Simulation summary

formula; space group; theory; remark; result
ordered CdS₀.₁₂₅Se₀.₅Te₀.₃₇₅; P3m1, No. 156; PBE; -; "cell volume (16 atoms) 506.7 Å³; volume per atom 31.67 Å³"
Y4O4Te3; Amm2; r2SCAN; -; unit cell volume (22 atoms) 447.0 Å³
BaAl4; Fmmm; PET-OMAD-S (machine-learned potential); -; "unit-cell volume 458.7 Å³; number of atoms in the cell 20; volume per atom 22.94 Å³"
AlInN₂; P-4m2, No. 115; revPBE; -; "volume of the unit cell 53.47 Å³; number of formula units Z 1"
yttrium niobate; P2/c, No. 13; PBEsol; -; unit cell volume (12 atoms) 144.2 Å³
BiTi; Pm-3m, No. 221; r2SCAN; -; "cell volume 43.26 Å³; number of formula units Z 1"
AgLi; P4/mmm, No. 123; LAK; -; "cell volume V 34.39 Å³; number of formula units Z 1"
Ge₄K₂Sr; R3m, No. 160; HSE06; -; unit-cell volume (hexagonal axes, Z = 3) 646.6 Å³
C₁₆H₂₄I₄CuN₂; C2, No. 5; rVV10; -; conventional cell volume (94 atoms) 1142 Å³
CoNi₃Ru₃; Imm2, No. 44; PET-OMat-S (machine-learned potential); -; "cell volume 170.8 Å³; number of formula units Z 2"
AlCdF₇Sr; Pbca, No. 61; r2SCAN; -; "unit cell volume (Z = 8) 1000 Å³; volume per atom 12.50 Å³"
NbSnTe₆; C2/m, No. 12; r2SCAN+rVV10; -; "unit cell volume 973.8 Å³; number of atoms in the cell 32; volume per atom 30.43 Å³"
NiPd2O3; Cccm; r2SCAN+U; -; conventional cell volume (24 atoms) 287.3 Å³
MoF5; C2/m; revPBE+D3; D3 may have made this false; "volume of the unit cell 745.0 Å³; number of atoms in the cell 48"
ordered Cd₀.₅Zn₀.₅Te; Cm, No. 8; PBEsol; -; "cell volume (16 atoms) 495.7 Å³; volume per atom 30.98 Å³"
C5H5ClISb; P21/m; rVV10; -; "conventional cell volume 438.8 Å³; number of formula units Z 2; volume per atom 16.88 Å³"